Simulation summary

DFT-r2SCAN run on La₂Ni₄ZnGe₃ (lanthanum nickel zinc germanide) in #115 finished: lowest principal value of ρe-ph at 300 K from r2SCAN with any correction for spin-orbit interaction = 40.20 μΩ-cm
r²SCAN+U and HSE06 run on Sr3Fe3NbSi2O14 in P321 (remark: signs depend on the cell's orientation) finished: e11 = -0.43 C/m2, e14 = 0.01 C/m2
r²SCAN+U run on CsPuSnI₆ (cesium plutonium tin iodide) in #149 finished: net magnetization = 0.56 μB per atom
DFT-r2SCAN run on Al3C in P6322 finished: volumetric mass density = 2.93 g/cm³, formation energy with respect to competing phases = 398 meV/atom, atomization energy per atom = 4.33 eV atom⁻¹, density of states at the Fermi level = 0.33 per eV per atom
r²SCAN+rVV10 run on C4H5IN4O2 in P-1 finished: energy above hull (E_hull) = 515 meV/atom, atomization energy per atom = 4.29 eV atom⁻¹, volumetric mass density = 2.43 g/cm³, ΔHf (incl. SOC) = 0.016 eV atom⁻¹
PBEsol+DMFT run on fluorite-type PtSn₂, titanium-for-tin substitution, site fraction 1/16 finished: largest paramagnetic-state d-shell local moment at long times = 0.163 μB, largest instantaneous d-shell magnetic moment = 1.607 μB
r²SCAN+rVV10 with HSE06 band edges run on zinc-blende InP in #216, titanium interstitial, in the growth environment that most promotes this defect (remark: further charges may be stable) finished: formation energy with the Fermi level at midgap = 2.91 eV
DFT-r2SCAN run on HfP in R3m finished: K0 = 151 GPa
AM05 run on Al2Rh in C2/m (remark: doubtful: it includes the strain energy of another functional's geometry) finished: E_form = -0.59 eV atom⁻¹
DFT-HSE06 run on polar orthorhombic ZrO₂, (010)-oriented surface, terminated by O over Zr, O and O, from the bulk band edges finished: E_vac − E_CBM = 2.91 eV; vs expt.: ZrO2 (phase not stated): surface electron affinity 2.5 eV
r²SCAN+rVV10 run on AuGaHfO₃ (gold gallium hafnium oxide) in #14 finished: volumetric mass density = 10.35 g/cm³, formation energy with respect to competing phases = 58 meV/atom, atomization energy per atom = 6.17 eV atom⁻¹, density of states at the Fermi level = 0.07 per eV per atom
DFT-r2SCAN run on BaPd₂Sb₂ (barium palladium antimonide) in #129, (103)-oriented surface finished: surface energy = 0.65 J/m²
DFT-r2SCAN run on NiZrS2 in Pnma finished: Ni-site Vzz = 2.90 ×10²¹ V/m², ηQ(Ni) = 0.48, Ni quadrupolar coupling constant CQ (absolute value) = 11.3 MHz, highest nuclear quadrupole resonance frequency of nickel = 5.88 MHz, Zr-site Vzz = 1.45 ×10²¹ V/m², ηQ(Zr) = 0.68
DFT-PBEsol run on CaCuIn₂ intermetallic in #63 finished: DOS within ~0.4 eV of EF = 0.336 states/eV per atom
r²SCAN+U+rVV10 run on InCrCl6 in C2, at 600 K finished: median mean free path of heat-carrying phonons = 17 nm, κ-weighted median phonon speed = 2.2 km s⁻¹, τ_median of heat-conducting phonons = 6.5 ps
HISS run on CsBa₂O₆At in #148 finished: softest optical mode frequency at q = 0 (negative if unstable) = 66.77 cm^-1
r²SCAN+D3(BJ) run on NbS₂ (niobium sulfide) in #166 finished: average volume per atom = 19.7 Å³ per atom
rSCAN run on SnPbTe₂ (tin lead telluride) in #166 (remark: doubtful: it includes the strain energy of another functional's geometry) finished: E_form = -0.38 eV atom⁻¹
DFT-r2SCAN run on Ti5MoPt2 in I4/mmm finished: Ti 3d projected DOS at the Fermi level (states/eV per Ti atom) = 0.64, Mo 4d projected DOS at the Fermi level (states/eV per Mo atom) = 0.32, Pt 5d projected DOS at the Fermi level (states/eV per Pt atom) = 0.20
DFT-HSE06 run on interstitial hydrogen segregated at the NiGe(101)/Ge(111) interface, at a coverage of 1.79 × 10¹⁴ atoms cm⁻² (remark: an idealized interface; the same calculation in r2SCAN failed its lab check) finished: energy of an interstitial in bulk Ge relative to the main interface site = 1.70 eV, interstitial site energy at the interface, referenced to the main interface site = 0.00 eV, interstitial energy in the NiGe interior with respect to the main interface site = 0.69 eV
DFT-r2SCAN run on AgIrF₅ (silver iridium fluoride) in #15 finished: E(VB) − E(VB−1) in the spin channel of the valence-band maximum = 0.15 eV
r²SCAN+rVV10 run on amorphous Zr58Hf42 oxide (remark: a learned potential made the glass) finished: specific heat capacity in the harmonic approximation at 100 K = 0.142 J/(g K), specific heat capacity in the harmonic approximation at 150 K = 0.219 J/(g K), specific heat capacity in the harmonic approximation at 200 K = 0.279 J/(g K), specific heat capacity in the harmonic approximation at 250 K = 0.323 J/(g K), specific heat capacity in the harmonic approximation at 300 K = 0.356 J/(g K), specific heat capacity in the harmonic approximation at 400 K = 0.396 J/(g K)
DFT-r2SCAN run on Y₂Pd₆B (yttrium palladium boride) in #225 finished: L* = 75, CIELAB a* (+ red, − green) = 4, CIELAB b* = -2, CIE 1976 a,b chroma = 4
r²SCAN+rVV10 run on Cs₂RuCl₆ (cesium ruthenium chloride) in #225 finished: energy above hull (E_hull) = 0.0 meV/atom, atomization energy per atom = 3.41 eV atom⁻¹, volumetric mass density = 3.72 g/cm³
SG4 run on Be2Cd2Se3Te in Pm finished: electron band mass = 0.12 m_e
rVV10 run on Au₄H₄SeS₃ in #8, -0.8% biaxial strain parallel to (100) finished: softest optical mode frequency at q = 0 (negative if unstable) = 35.50 cm^-1
DFT-r2SCAN run on BaGaTeO₆ in #163 finished: shear modulus μ = 31.2 GPa, Young's modulus (Y) = 84.0 GPa, Poisson's ratio = 0.34, volumetric mass density = 5.29 g/cm³, inverse volume compressibility = 84.6 GPa, elastic anisotropy (universal index) = 1.5
r²SCAN+D3(BJ) run on B₂S₂Te₉ in #5 finished: softest optical mode frequency at q = 0 (negative if unstable) = 25.81 cm^-1
DFT-r2SCAN run on YbNi₂H₆ (ytterbium nickel hydride) in #191 finished: Yb-projected spin moment magnitude from a calculation with spin-orbit coupling = 0.24 μB
DFT-r2SCAN run on Ni7Au2 in P-31m finished: fractional change in magnetic moment per fractional change in volume = 1.11
r²SCAN+U+rVV10 run on MnScInBr₆ (manganese scandium indium bromide) in #149 finished: elastic tensor component C11 = 41.9 GPa, elastic tensor component C12 = 20.9 GPa, elastic tensor component C13 = 15.0 GPa, elastic tensor component C33 = 17.9 GPa, elastic tensor component C44 = 8.6 GPa, elastic tensor component C15 = -5.5 GPa
DFT-r2SCAN run on SbGa₃Se₄Te₂ in #8, uniaxial ε_[100] = +1.6%, ε⊥ = 0 finished: electron band mass = 0.58 m_e